Calculated properties

| formula | space group | functional | result |
|---|---|---|---|
| rhombohedral SrMgS₂O₈ | R3̄, No. 148 | r2SCAN+D3(BJ) | conventional cell volume (hexagonal axes, Z = 3) 415.4 Å³ |
| L21 MnFe₂Si | - | GGA-PBEsol | conventional cell volume 168.3 Å³; number of atoms in the cell 16 |